First-principles data

According to r2SCAN+U, cubic cobalt indate (Fd-3m) has a B_0 of 157 GPa. According to r2SCAN+rVV10, orthorhombic As2GeHf (Cmc2_1) has a crystal density of 7.94 g/cm^3, an energy above the convex hull of competing phases of 300 meV per atom, an atomization energy per atom of 4.58 eV/atom and a N(E_F) of 0.18 per eV per atom. At the r2SCAN level, monoclinic CeF7Tl3 (Cm) shows an EFG V_zz (Ce) of 2.56 ×10²¹ V/m² and an EFG asymmetry parameter η at the Ce site of 0.67. According to rMS-RPBEl, cubic In6LuO2Sc (Fm-3m) (cell parameters taken from Y6LuScO2) has a density of states N(E) averaged over approximately E_F ± 0.2 eV of 0.764 states/eV per atom. At the r2SCAN shifted to the HSE06 gap level, rhombohedral NaO6Pb2Pu (R3) shows a calculated onset–gap separation (E_onset − E_gap) of 0.13 eV, a direct absorption onset at α = 10 μm⁻¹ of 2.90 eV, an α_direct at λ = 589 nm of 0.00 per μm and a η_max of an ideal 0.5 μm thick solar cell (direct transitions only) of 11.3 %. According to SevenNet-0 (machine-learned potential), AgInSe2O8 (C2/m) has a B_0 of 29 GPa. According to r2SCAN, MgWIr2 (P4/mmm) has a shear modulus G of 131 GPa, a tensile modulus of 325 GPa, a Poisson's ratio of 0.24, a crystal density of 16.4 g/cm^3, a bulk modulus B of 205 GPa and a universal anisotropy factor A_U of 0.53. According to r2SCAN+rVV10, BiSbF (P21/c) has a formation energy of -1.15 eV/atom. According to r2SCAN+DMFT at 600 K with a fixed double counting, paramagnetic, from the conductivity under 0.5 eV, Co21Sn2B6 (Fm-3m) has a plasma energy from the DMFT conductivity integrated up to 0.5 eV of 4.70 eV. According to r2SCAN+U, monoclinic BaNiO8P2 (C2/m) has a rate of change of the band gap with pressure of -8.1 meV/GPa, a calculated band-gap deformation potential dE_g/d ln V of 0.57 eV and a bulk modulus B of 70.2 GPa. According to r2SCAN+SOC, the V_Al⁰ defect (next to 6 Al and 8 Sc) in orthorhombic Al3IrSc4 (Pmmm) (32-site supercell, all Δμ = 0 relative to the elemental phases) has a ΔE_f of 1.82 eV. According to r2SCAN, orthorhombic AlBMgO4 (Pnma) (at 600 kelvin) has a phonon frequency below which 50% of the heat is carried for a grain size of 100 nm of 158 cm-1 and a phonon frequency below which 90% of the heat is carried for a grain size of 100 nm of 391 cm-1. According to r2SCAN, hexagonal Au3TiZn5 (P6_3/mcm) has a density of states at the Fermi level of 0.28 per eV per atom. At the r2SCAN + spin-orbit coupling level, tetragonal Ag6S8TaV (P-4m2) (remark: The undoped crystal's own electrons and holes change the coefficient by 10 μV/K or more up to 10¹⁸ per cm³ at 900 K, and the second set's often at heavier doping and lower temperature too. Those values hang on the gap, and on giving electrons and holes the same relaxation time. r2SCAN usually makes a gap too narrow. HSE06 gives these bands a gap of 1.84 eV) shows a Seebeck coefficient S of the undoped material at 600 K of 717 μV/K and a Seebeck coefficient S of the undoped material at 900 K of 549 μV/K. At the r2SCAN level, orthorhombic Mo2TaV (Pmma) shows an imaginary dielectric function ε_2 (interband only) at 0.5 eV of 80, an imaginary dielectric function ε_2 (interband only) at 0.75 eV of 41, an imaginary dielectric function ε_2 (interband only) at 1 eV of 33, an imaginary dielectric function ε_2 (interband only) at 1.25 eV of 29, an imaginary dielectric function ε_2 (interband only) at 1.5 eV of 26 and an imaginary dielectric function ε_2 (interband only) at 2 eV of 23. At the r2SCAN+rVV10 shifted to the HSE06 gap level, monoclinic K2LiPaTe4 (P2/m) shows a calculated onset–gap separation (E_onset − E_gap) of 0.13 eV, a direct absorption onset at α = 10 μm⁻¹ of 1.99 eV, an α_direct at λ = 589 nm of 11 per μm and a η_max of an ideal 0.5 μm thick solar cell (direct transitions only) of 25.3 %.